{"compound": "Mg4Ag4Bi3Sb", "space_group": "I4mm", "method": "GGA-PBEsol", "elastic constant C33 [GPa]": 86.55, "elastic constant C44 [GPa]": 5.85, "Poisson's ratio (Hill average)": 0.413, "longitudinal speed of sound in a polycrystal [km/s]": 3.008, "transverse speed of sound in a polycrystal [km/s]": 1.156, "elastic Debye temperature [K]": 137.8}